CN5NbTi5 in P3m1, trigonal | HSE | cell volume (Z = 1): 115.4 Å³ | volume per atom: 9.616 Å³
GaAl2 in P-3m1 | PBE+D3(BJ) | unit cell volume (3 atoms): 49.24 Å³ | volume per atom: 16.41 Å³
CuPF6 in Fm-3m | PET-MAD-S 1.6 (machine-learned potential) | unit-cell volume: 448.5 Å³ | number of atoms in the cell: 32
MnFe5Ni6 intermetallic in P4/mmm, tetragonal | MACE-MPA-0 (machine-learned potential) | cell volume: 137.2 Å³ | number of formula units Z: 1